DFT results

| crystal | space group | system | theory | remark | result |
|---|---|---|---|---|---|
| AgNi8In3 | R3m | at 5 GPa | r2SCAN | - | density of states within about 0.4 eV of the Fermi level 0.996 states/eV per atom |
| Ba3O2S | P-3m1 | - | B1WC | - | theoretical band gap 2.95 eV |
| orthorhombic perovskite TmFeO3 | - | - | RPBE | 4f levels left out | theoretical band gap 0.73 eV |
| CoGeAs | P21/c | - | r2SCAN | - | elastic constant (C44) 126 GPa; elastic constant (C55) 118 GPa; elastic constant (C66) 25.1 GPa; elastic constant (C15) 0.8 GPa; elastic constant (C25) 0.6 GPa; elastic constant (C35) -0.7 GPa |
| silver mercury aluminum oxide (AgHg2AlO4) | I-42m | - | LDA | - | density of states within about 0.2 eV of the Fermi level 0.273 states/eV per atom |
| strontium silver zirconium sulfide (Sr2Ag2ZrS5) | C2/m | - | r2SCAN | - | volume 22.6 Å³ per atom |
| BaZnCO3F2 | P63/m | - | PBEsol | without LO-TO splitting | highest zone-center phonon frequency 1446 cm⁻¹ |
| BiS2 | C2/m | - | HSE06 + SOC | - | undoped conductivity over relaxation time (900 K) 0.0026 ×10¹⁸ per Ω m s |
| La2Cu2O2TeS | P4mm | point defect Zr_La, site 1b at 0.5 0.5 0.27, in the growth that favours it most | r²SCAN with HSE06 band edges | further charges may be stable | formation energy with Fermi level in mid gap 1.53 eV |
| Pt2Ni | I4/mmm | - | r2SCAN | - | density of states within about 0.4 eV of the Fermi level 0.881 states/eV per atom; spin polarisation near the Fermi level -46.50 %; largest spin moment on one atom 1.074 μB; orbital moment of the most magnetic element 0.020 μB |
| Ba4PtZn3 | Pmm2 | - | r2SCAN | - | colour CIELAB (L*) 78; colour CIELAB (a*) -2; colour CIELAB (b*) 19; colour CIELAB (C*) 19 |
| K2ScSi4O10F | I4/m | - | r2SCAN | - | mean Bader basin volume (K) 19.8 Å³; mean Bader basin volume (Sc) 8.2 Å³; mean Bader basin volume (Si) 2.8 Å³; mean Bader basin volume (O) 18.0 Å³; mean Bader basin volume (F) 14.9 Å³ |
| CuGeAsSe(11-20) surface | R3m | 5.9 Å film | BEEF-vdW | doubtful: it includes the strain energy of another functional's geometry | surface energy 0.51 J/m² |
| SrAg2CuF6 | P21/c | - | r²SCAN shifted to the HSE06 gap | - | onset of direct absorption at 1 per μm 3.89 eV; theoretical onset above band gap 0.11 eV; onset of direct absorption at 10 per μm 7.38 eV; direct absorption at 589 nm 0.00 per μm; efficiency of an ideal solar cell 0.5 μm thick by direct absorption 0.1 % |
| Ca2Zn6Sn | P-3m1 | - | r2SCAN | - | absorption of a small sphere in water (400 to 700 nm) 14 μm²/μm³; absorption of a small sphere in water (700 to 1350 nm) 2.8 μm²/μm³ |
| BiSb7Te12 | C2/m | electrons in the conduction band | r²SCAN + SOC | The undoped crystal's own electrons and holes change the coefficient by 10 μV/K or more up to 10¹⁸ per cm³ at 300 K, up to 10¹⁹ at 600 K and up to 10²⁰ at 900 K, and the second set's often at heavier doping and lower temperature too. Those values, of which some even have their sign reversed, hang on the gap, and on giving electrons and holes the same relaxation time. r2SCAN usually makes a gap too narrow. In the DFT code and without spin-orbit coupling, HSE06 gives these bands a gap of 0.48 eV | Seebeck coefficient at 600 K (doping 1e+18 per cm³) 38 μV/K; Seebeck coefficient at 600 K (doping 1e+19 per cm³) -69 μV/K; Seebeck coefficient at 600 K (doping 1e+20 per cm³) -105 μV/K; Seebeck coefficient at 600 K (doping 1e+21 per cm³) -37 μV/K |
| Ag5Zn3Al3 intermetallic | P3m1 | - | r2SCAN | - | volume 16.5 Å³ per atom |
| Fe5Co intermetallic | P4/mmm | - | r²SCAN + SOC | - | orbital moments (spins along c, Co) 0.060 μB; orbital moments (spins along a, Co) 0.061 μB |
| X2-Sc2SiO5 | - | - | derived from r²SCAN and from diffusion Monte Carlo on cohesion (with LDA's fixed nodes) | - | cohesive energy per volume by diffusion Monte Carlo 0.586 eV/Å³ |
| Co2FeV3(PO4)6 | P1 | - | r²SCAN+U | - | electrons per atom (filled shells, Co 3d) 7.1; band centre from the valence band top (filled shells, Co 3d) -4.09 eV; electrons per atom (filled shells, Fe 3d) 5.6; band centre from the valence band top (filled shells, Fe 3d) -7.21 eV; electrons per atom (filled shells, V 3d) 3.0; band centre from the valence band top (filled shells, V 3d) -3.85 eV |
| Ge2MnSe4 | R-3m | point defect Ti_Mn, 1 in 4 | PET-OMat-S (machine-learned potential) | doubtful: it includes the strain energy of another functional's geometry | substitution energy -1.49 eV |
| magnesium nickel cobalt fluoride (MgNiCoF6) | P-31c | at 600 K | r²SCAN+U | - | frequency below which heat is carried in 100 nm grains (50%) 89 cm-1; frequency below which heat is carried in 100 nm grains (90%) 232 cm-1 |
| Fe4CoGe2 | R-3m | neutral Ge-on-Fe antisite (next to 1 Co, 9 Fe and 4 Ge), 28-atom cell | PBEsol+DMFT | - | largest lasting moment of a d shell in the paramagnet 2.152 μB; largest instantaneous moment of a d shell 2.493 μB |
| C24H12N2S2 | P-1 | - | r²SCAN+rVV10 | - | mean Bader basin volume (C) 10.7 Å³; mean Bader basin volume (H) 6.5 Å³; mean Bader basin volume (N) 22.5 Å³; mean Bader basin volume (S) 23.6 Å³ |
| HfNiCu | I4mm | - | r2SCAN | - | unscreened plasma energy of free electrons 4.40 eV; least unscreened plasma energy over polarisations 3.82 eV; lowest plasmon 13.43 eV; interband onset 0.42 eV; sunlight absorbed by an opaque piece 53 %; daylight through a 10 nm film 23 % |
| ScHfPd2Al4 intermetallic | Amm2 | - | r2SCAN | - | interband ε2 (3 eV) 12; interband ε2 (5 eV) 11 |
| BaZnSn intermetallic | P4/nmm | - | r2SCAN | - | nearest neighbours (Zn–Sn) 2.87 Å; nearest neighbours (Ba–Zn) 3.39 Å |
| LiMg3Pd2AgSn3 | P3m1 | - | r²SCAN+rVV10 | - | bulk modulus 80 GPa |
| indium hafnium fluoride (In3HfF7) | Cm | - | r²SCAN+rVV10 | - | theoretical least direct gap 2.89 eV; theoretical band gap with spin-orbit coupling 2.38 eV |
| CaAl2O4 | P21/m | Al on Ca's site | r²SCAN with HSE06 band edges | - | zero phonon line (hole capture at charge 0) 4.89 eV; relaxation energy (hole capture at charge 0) 1.63 eV; mean phonon energy (hole capture at charge 0) 64 meV; lower bound on the Huang Rhys factor (hole capture at charge 0) 25.4; classical barrier to nonradiative capture (hole capture at charge 0) 1.63 eV; emission peak if radiative (hole capture at charge 0) 3.26 eV |
| TaW5 intermetallic | Cmmm | - | LDA | - | elastic Debye temperature 364.4 K |
| C10H16O10Zn | P-1 | mobile holes (h⁺) | HSE06 + SOC | The holes are so heavy that they may hop rather than move in bands, which the calculation assumes | highest power factor over relaxation time (300 K) 4.8 ×10¹⁰ W/(m K² s); highest power factor over relaxation time (600 K) 6.2 ×10¹⁰ W/(m K² s); highest power factor over relaxation time (900 K) 5.7 ×10¹⁰ W/(m K² s) |